Simulation summary

Compound	Symmetry	Case	Theory	Remark	Result	experiment
LuAlO3	Pnma	-	r2SCAN	-	energy above the hull (EAH) 8 meV per atom; atomization energy per atom 6.90 eV/atom; mass density 8.37 g/cm^3	density = 8.34 g/cm³ (perovskite, single crystal)
Li2Si4O9	P21/c	-	r2SCAN	-	V/N 12 Å^3/atom	-
LiH2Cl	Amm2	-	r2SCAN+rVV10	-	valence-band density-of-states effective mass 11 mₑ; valence-band effective DOS at 300 K 9.6e+20 cm^-3; VB1–VB2 splitting 0.06 eV	-
ScWN3	R3c	N_{i}, reservoirs: phases into which the host would decompose	r2SCAN with HSE06 band edges	further charges may be stable	defect formation energy of the +5 charge state for E_F at the valence band edge -5.46 eV; defect formation energy of the +4 charge state for E_F at the valence band edge -3.35 eV; defect formation energy of the +3 charge state for E_F at the valence band edge -1.93 eV; defect formation energy of the +1 charge state for E_F at the valence band edge 1.22 eV; defect formation energy of the 0 charge state for E_F at the valence band edge 3.04 eV	-
Y2NCl3	Pbcn	calculated at 300 K	r2SCAN	-	grain-interior phonon thermal conductivity parallel to a at 100 nm grain size 0.99 W/(m·K); phonon thermal conductivity in the b direction inside one 100 nm grain 1.1 W/(m·K); c-axis κ_ph within one 100 nm crystallite 2.5 W/(m·K)	-
Ga2Al2NP3	Cm	ε_biax = +2% in the (100) plane	HSE06	-	cell parameter a 12.12 Å; lattice parameter b 3.736 Å; unit-cell edge length c 6.497 Å; mass density 3.451 g/cm^3; nearest-neighbor distance averaged over all atoms 2.166 Å; minimum first-shell distance around Al 1.954 Å	-
Ag2P2O5F2	C2/c	-	r2SCAN+rVV10	-	principal component of the electric field gradient at the silver site 6.87 ×10²¹ V/m²; asymmetry parameter of the electric field gradient at Ag 0.47; principal component of the electric field gradient at the phosphorus site -8.07 ×10²¹ V/m²; asymmetry parameter of the electric field gradient at P 0.50; principal component of the electric field gradient at the fluorine site 17.2 ×10²¹ V/m²; asymmetry parameter of the electric field gradient at F 0.09	-
BaRu2Ge2B	P4/mmm	-	r2SCAN	-	interband ε_2 averaged over 800–2500 nm 23	-
IrIn4S	Imma	193Ir Mössbauer spectrum	r2SCAN	-	Ir isomer shift δ (vs. Ir metal) -0.29 mm/s	-
Na2LaInSe4	P2/m	-	PBEsol	-	V/N 26 Å^3/atom	-
Sr5Rh2Bi	I4/mcm	-	r2SCAN	metallic, and in good metals electrons carry most of the heat	Pugh's ductility index (B/G) 1.80; longitudinal speed of sound 3.18 km/s; speed of sound (transverse waves) 1.80 km/s; v_m 2.00 km/s; θ_D 187 K; theoretical minimum κ_L 0.37 W/(m·K)	-
Bi1.917Fe0.083S3	Pnma	random alloy	r2SCAN+rVV10	-	mixing energy 16.6 meV per atom; interaction parameter Ω 1.038 eV per shared site; net magnetic spin moment μ_spin 0.08 μB per atom; mass density 6.68 g/cm^3; relative volume deviation from Vegard's law 0.1 %	-